SrY2O4 (Fd-3m, no. 227), N_O, in the growth that favours it most / r²SCAN with HSE06 band edges / formation energy with Fermi level at valence band top (charge +2) -0.23 eV / formation energy with Fermi level at valence band top (charge +1) 0.78 eV / formation energy with Fermi level at valence band top (charge 0) 2.20 eV / formation energy with Fermi level at valence band top (charge -1) 4.46 eV
Ba3In2P4 (C2/c, no. 15), P_i, in the growth that favours it most / r²SCAN+rVV10 with HSE06 band edges / formation energy with Fermi level at valence band top (charge +5) 1.40 eV / formation energy with Fermi level at valence band top (charge +4) 1.06 eV / formation energy with Fermi level at valence band top (charge +3) 0.72 eV / formation energy with Fermi level at valence band top (charge +2) 0.46 eV / formation energy with Fermi level at valence band top (charge +1) 0.42 eV / formation energy with Fermi level at valence band top (charge 0) 1.02 eV
CuHgSeBr (Pmma, no. 51), F_Se, in equilibrium with the phases into which the crystal would decompose / r²SCAN+rVV10 with HSE06 band edges / formation energy with Fermi level at valence band top (charge +1) 0.87 eV / formation energy with Fermi level at valence band top (charge 0) 1.16 eV / formation energy with Fermi level at valence band top (charge -1) 2.04 eV / formation energy with Fermi level at valence band top (charge -2) 4.12 eV / formation energy with Fermi level at valence band top (charge -3) 6.02 eV
MgCd2ZnSe4 (I-4), Li on Zn's site, in the growth that favours it most / r²SCAN+rVV10 with HSE06 band edges (remark: further charges may be stable) / formation energy with Fermi level at valence band top (charge +1) 1.12 eV / formation energy with Fermi level at valence band top (charge -1) 1.44 eV